Formula & Symmetry & Method & Net moment [μB/formula unit] \\
\hline
Br$_{5}$Cl$_{3}$TaTl & P-1 & r2SCAN+rVV10 & 0.00 \\
3R-cuprous chromite & - & DFT (PBE) & 0.00 \\
F$_{7}$Na$_{3}$Np & Cm & r2SCAN+U & 3.00 \\
AgBiSe$_{3}$Sn & P3m1 & r2SCAN+rVV10 & 0.00 \\